DFT results

BaMnOS [P2_1/m], ε_biax = +2% in the (010) plane by PET-OMat-S (machine-learned potential) => ω_max(Γ) of the simulation cell 590.1 cm^-1, strain energy per atom 6.557 meV atom⁻¹, direction-averaged in-plane stress σ_ip (positive for tension) 2.323 GPa
Ge6Ni5Ti5 [Pm], neutral antisite Ti on the Ni sublattice (site 4 of 4), supercell size: 32 atoms, reference: pure elements by DFT (r2SCAN) => formation energy -0.65 eV
ZnAl2SnN4 [Pm], +2% biaxial strain in the (001) plane by HSE06@PBE => calculated band gap 2.07 eV
AgAs2In3Te2 [P-4m2] by r2SCAN+rVV10 => imaginary part of the interband dielectric function at 0.5 eV 2.1, imaginary part of the interband dielectric function at 0.75 eV 2.3, imaginary part of the interband dielectric function at 1 eV 2.5, imaginary part of the interband dielectric function at 1.25 eV 3.3, imaginary part of the interband dielectric function at 1.5 eV 3.4, imaginary part of the interband dielectric function at 2 eV 6.1
Pt(001)/GaN(0001) interface by hybrid DFT (HSE06) (remark: the cell has a built-in field; an idealized interface; the same calculation in r2SCAN failed its lab check on Si and Ge) => barrier height for electrons (Φ_B,n) 2.04 eV, p-type Schottky barrier height 1.16 eV
RuVW, slab model of the (100) surface, approx. thickness 8 Å, Fe instead of the outermost Ru by PBEsol+DMFT => long-time d-shell moment in the paramagnet (maximum over sites) 2.096 Bohr magnetons, maximum equal-time d-shell moment 2.504 Bohr magnetons
Cu4S16Zr7 [R3m], antisite Cu on the Zr sublattice, Wyckoff site 9b, x = 0.17, y = 0.83, z = 0.89, growth conditions minimizing the defect formation energy by r2SCAN with HSE06 band edges (remark: further charges may be stable) => formation energy at the VBM for charge state -1 2.11 eV, formation energy at the VBM for charge state -2 2.96 eV, formation energy at the VBM for charge state -3 4.06 eV
Au2Mg8Rh [C2/m] by DFT (r2SCAN) => heat of formation -0.40 eV atom⁻¹
Bi2MnS4 [I4_1/amd], substitutional Ge on the Bi site, 1 out of 8 by optB88-vdW+U (remark: doubtful) => net spin magnetization integrated over the cell 0.000 Bohr magnetons, maximum site-projected spin moment 4.397 Bohr magnetons
potassium lead copper nitrite [Fmmm] by r2SCAN and HSE06 => centre of the most intense infrared absorption band 1343 cm^-1, integrated intensity of the strongest infrared absorption band 1499 km/mol, infrared intensity sum 7692 km/mol, max. polar LO freq. 1396 cm^-1
amorphous Ga50Sn50 oxide by r2SCAN+rVV10 (remark: a learned potential made the glass) => dens. 6.061 g/cc, modulus of elasticity in tension 132.899 GPa, average number of nearest neighbors per cation 5.343, mean bond distance 1.997 Å, formation energy relative to the pure elements -1.855 eV atom⁻¹
Sr2Zr3O8 [C2/m], Zr on Sr's site by r2SCAN with HSE06 band edges (remark: further charges may be stable) => number of unpaired electrons per defect of charge +2 0.00, number of unpaired electrons per defect of charge +1 1
ordered Ba1.5Sr3.5In2 [C2/m] by DFT (r2SCAN) => B_0 16 GPa
Ag2FH2Rb [I4/mmm] by optB88-vdW => harmonic average of the effective mass of holes over crystal directions 0.257 m_e
OSc6Sn2 [P-3m1] by DFT (r2SCAN) => bulk resistivity times mean free path along the axis where the product is largest 35.0 ×10⁻¹⁶ Ω m², charge-current spin polarization P_j -15 %
Co2Ni5 (201) surface [C2/c] by DFT (r2SCAN) (remark: on (201), nearest to Co) => E_a(H2O* dissociation, r2SCAN) 0.98 eV, dissociative adsorption barrier of gas-phase H2O (r2SCAN) 0.48 eV, r2SCAN saddle-point energy for H2O dissociation 0.48 eV
F6NiTl2Zn [P4/mmm] by hybrid DFT (HSE06) => largest magnitude of the magnetisation integrated over one Ni-centred atomic sphere 1.77 Bohr magnetons
BiLa4SiTe2 [P2/m] by r2SCAN+rVV10 => imaginary part of the interband dielectric function at 3 eV 9.2, imaginary part of the interband dielectric function at 5 eV 9.4
Mg2O3Pb [Immm] by hybrid DFT (HSE06) => calculated band gap 2.71 eV
Au3TaZn2 [P4/mmm] by hybrid DFT (HSE06) => cell volume per atom 16.4 Å³ per atom
Al5Co6Sc (021) surface [Cmmm], outermost layer a half-occupied layer of Sc, subsurface Co by DFT (r2SCAN) => outward displacement of the outermost Sc atoms relative to the slab centre 0.06 Å
Y3Cu gate electrode on ZrO2 by DFT (r2SCAN) (remark: a learned potential made the glass) => work function Φ of the detached electrode 3.139 eV
BaS4Y2 [Pnma], p-type carriers by HSE06+SOC => Seebeck coefficient at 900 K and a carrier concentration of 1e+18 cm⁻³ 676 μV/K, Seebeck coefficient at 900 K and a carrier concentration of 1e+19 cm⁻³ 478 μV/K, Seebeck coefficient at 900 K and a carrier concentration of 1e+20 cm⁻³ 285 μV/K, Seebeck coefficient at 900 K and a carrier concentration of 1e+21 cm⁻³ 124 μV/K
CsCuF6Ga [Imma] by DFT (r2SCAN) => cell volume per atom 15.1 Å³ per atom
ordered CaTe0.8Se0.2 [Immm] by r2SCAN+rVV10 => heat of formation -1.99 eV atom⁻¹
double perovskite Ba2MgWO6 [Fm-3m] by DFT (r2SCAN) => calculated band gap 3.33 eV
AlGaTe4Zn [I-4] by hybrid DFT (HSE06) => calculated smallest valence-to-conduction band separation at the same k-point 2.04 eV
BRh6Ti2 (100) surface [Fm-3m], outermost layer Ti2Rh2, subsurface Rh4B by DFT (r2SCAN) => vacuum work function 4.64 eV
orthorhombic Cs2S3 (010)/perovskite CaSnO3 (010) by r2SCAN+rVV10 => interfacial work of separation 0.815 J m⁻², minimum interfacial distance 2.67 Å, interface dipole barrier -2.76 eV
As3Ba2Pa [C2/m] by r2SCAN+rVV10 => hull distance 0.0 meV atom⁻¹, cohesive energy E_c 4.79 eV atom⁻¹, crystallographic density D_x 6.37 g/cc, SOC-corrected formation energy -1.390 eV atom⁻¹
BeCN2 [Cm] by r2SCAN+rVV10 and r2SCAN (remark: signs depend on the cell's orientation) => piezoelectric strain constant d11 -6.8 pC/N, piezoelectric strain constant d12 0.1 pC/N, piezoelectric strain constant d13 0.7 pC/N, piezoelectric strain constant d15 0.1 pC/N, piezoelectric strain constant d24 0.5 pC/N, piezoelectric strain constant d26 3.8 pC/N
CoGaHo [Pnma] by DFT (r2SCAN) => Weiss constant θ without 4f-electron moments -361 K